With r2SCAN, we obtain for CaWN₂ (P6₃/mmc, No. 194) a net magnetic moment of 0.00 μB/formula unit. Calculations on GeS2Br6F6 (P-3) with HSE06+D3 yield a magnetic moment per formula unit of 0.00 μB. Calculations on cubic CuIr₂S₄ with r2SCAN yield a total magnetic moment per formula unit of 0.00 μB. Calculations on La3Co4P4 (Immm) with r2SCAN yield a net moment of 0.00 μB/formula unit. Calculations on RbCr2F6 (F222) with r2SCAN+U yield a net magnetic moment of 0.00 μB/formula unit. Calculations on LiCeOSe (P4/nmm) with r2SCAN yield a magnetic moment of 0.00 μB/formula unit. With r2SCAN+rVV10, we obtain for La₂NCl₃ (Ibam, No. 72) a net moment m per formula unit of 0.00 μ_B. Calculations on scheelite-type rubidium perrhenate with r2SCAN yield a magnetic moment per formula unit of 0.00 μB.